Formula  Space group  Theory  Result
Mn4Fe3Sb3  Amm2  r2SCAN+rVV10  cell volume V (40 atoms) 678.0 Å³; volume per atom 16.95 Å³
CeNiC2  Amm2  HSE06+D3  unit-cell volume 103.4 Å³; number of atoms in the cell 8
Ag2HgSiSe2Te2  C2  PET-OMAD-S (machine-learned potential)  volume of the unit cell (Z = 2) 446.0 Å³
Pb4CdSTe4  R-3m  r2SCAN+rVV10  cell volume V (hexagonal axes, 30 atoms) 932.0 Å³